Computed values

Hf$_5$Si$_3$ (P6$_3$/mcm)
functional: DFT-PBEsol
volume of the unit cell (Z = 2): 287.8 Å³